[r2SCAN] orthorhombic CoBiSb (Pmn21, #31): Fermi-level DOS projected onto Co 3d orbitals (per eV per Co atom) = 0.49, Fermi-level DOS projected onto Bi 6s orbitals (per eV per Bi atom) = 0.017, Fermi-level DOS projected onto Bi 6p orbitals (per eV per Bi atom) = 0.24, Fermi-level DOS projected onto Sb 5s orbitals (per eV per Sb atom) = 0.019, Fermi-level DOS projected onto Sb 5p orbitals (per eV per Sb atom) = 0.19
[r2SCAN] orthorhombic FeCu5 (Amm2, #38): Fermi-level DOS projected onto Fe 3d orbitals (per eV per Fe atom) = 1.14, Fermi-level DOS projected onto Cu 3d orbitals (per eV per Cu atom) = 0.12
[r2SCAN] tetragonal Mg4Sn5 (I4/mmm, #139): Fermi-level DOS projected onto Sn 5s orbitals (per eV per Sn atom) = 0.094, Fermi-level DOS projected onto Sn 5p orbitals (per eV per Sn atom) = 0.51
[r²SCAN+U] perovskite NdNiO3 (Pnma, #62): Fermi-level DOS projected onto Nd 5d orbitals (per eV per Nd atom) = 0.009, Fermi-level DOS projected onto Ni 3d orbitals (per eV per Ni atom) = 0.17, Fermi-level DOS projected onto O 2p orbitals (per eV per O atom) = 0.13
[r²SCAN+rVV10] Sr3Pd4Sb4 (Immm): Fermi-level DOS projected onto Sr 4d orbitals (per eV per Sr atom) = 0.29, Fermi-level DOS projected onto Pd 4d orbitals (per eV per Pd atom) = 0.30, Fermi-level DOS projected onto Sb 5s orbitals (per eV per Sb atom) = 0.034, Fermi-level DOS projected onto Sb 5p orbitals (per eV per Sb atom) = 0.48
[r2SCAN] orthorhombic WMo2MnB4 (Amm2, #38): Fermi-level DOS projected onto W 5d orbitals (per eV per W atom) = 0.60, Fermi-level DOS projected onto Mo 4d orbitals (per eV per Mo atom) = 0.63, Fermi-level DOS projected onto Mn 3d orbitals (per eV per Mn atom) = 0.62, Fermi-level DOS projected onto B 2p orbitals (per eV per B atom) = 0.095
[r2SCAN] orthorhombic HfTiZn4 (Pmmm, #47): Fermi-level DOS projected onto Hf 5d orbitals (per eV per Hf atom) = 1.39, Fermi-level DOS projected onto Ti 3d orbitals (per eV per Ti atom) = 1.60, Fermi-level DOS projected onto Zn 3d orbitals (per eV per Zn atom) = 0.023
[r2SCAN] tetragonal Hf2MoCo (P4/mmm, #123): Fermi-level DOS projected onto Hf 5d orbitals (per eV per Hf atom) = 0.49, Fermi-level DOS projected onto Mo 4d orbitals (per eV per Mo atom) = 1.25, Fermi-level DOS projected onto Co 3d orbitals (per eV per Co atom) = 0.36